Simulation summary

We ran r2SCANh on orthorhombic HfTi$_7$O$_{16}$ (#71) and found that its unit cell volume (48 atoms) is 507.8 Å³ and its volume per atom is 10.58 Å³.
We ran r2SCAN+rVV10 on monoclinic BaYNiTe$_3$ (#12) and found that its unit cell volume (24 atoms) is 731.3 Å³.
When trigonal MoVN (#156) is calculated with HSE06, the volume of the conventional unit cell (3 atoms) is 33.45 Å³.
When hexagonal BaPd$_3$Hg$_2$ (#191) is calculated with r²SCAN, the unit-cell volume (6 atoms) is 130.9 Å³.
We ran PBEsol on rhombohedral MgZr$_3$Rh$_4$ (#166) and found that its unit cell volume (hexagonal axes, 24 atoms) is 401.5 Å³.
We ran r²SCAN on cubic NiSi$_3$P$_4$ (#215) and found that its unit cell volume is 138.6 Å³, its number of formula units Z is 1 and its volume per atom is 17.33 Å³.
We ran PBEsol on cubic Nb$_4$VMo$_3$Cr$_{16}$ (#215) and found that its unit cell volume (Z = 1) is 312.5 Å³ and its volume per atom is 13.02 Å³.
When hexagonal Pt$_2$Al$_3$ (#194) is calculated with PET-OMat-S (machine-learned potential), the unit-cell volume (10 atoms) is 173.9 Å³.
When tetragonal Ca$_2$NF (#141) is calculated with r²SCAN, the unit cell volume is 244.6 Å³, the number of formula units Z is 4 and the volume per atom is 15.29 Å³.
We ran HSE06 on cubic Sr$_3$BiBr$_3$ (#221) and found that its cell volume is 273.2 Å³ and its number of formula units Z is 1.
We ran PET-OMAD-S+D3(BJ) (machine-learned potential) on zinc-blende CuI and found that its unit cell volume is 203.0 Å³, its number of atoms in the cell is 8 and its volume per atom is 25.37 Å³.
When tetragonal Fe$_5$CoRh$_2$ (#139) is calculated with PBEsol, the cell volume V (16 atoms) is 194.3 Å³ and the volume per atom is 12.14 Å³.